According to DFT (PBEsol), chalcopyrite lithium aluminum telluride (LiAlTe2) has an average linear thermal expansion coefficient at room temperature of 8.938 ×10⁻⁶ K⁻¹, a Gruneisen gamma at room temperature of 0.626, a C_P(T = 300 K) of 91.36 J/(mol K) and a third-law entropy at 298.15 K of 142.44 J/(mol K). According to a learned potential, harmonic, on a structure that the potential relaxed and DFT didn't, Rb3Mg2PbBi3 (#59) has a first phononic band gap edge ratio from a machine-learned interatomic potential (upper/lower, 1 when there is no gap) of 1.39, a zero-point energy from a machine-learned potential of 16.5 meV/atom and a harmonic lattice entropy at 298 K from ML force field phonons of 458.1 J/(mol K).